DFT results

| Crystal | Space group | System | Functional | Resistivity due to phonon scattering at room temperature, calculated with the r2SCAN functional and any correction for spin-orbit interaction [uOhm cm] | Electron λ_mfp (300 K, r2SCAN, any SOC correction applied) [nm] |
|---|---|---|---|---|---|
| MoTcAlB2 | Cmcm | spin-orbit: if heavy | phonons alone in r2SCAN, at 300 K | 33.28 | 7.5 |
| BaMg3AgIn | P-6m2 | spin-orbit: if heavy | phonons alone in r2SCAN, at 300 K | 27.82 | 6.5 |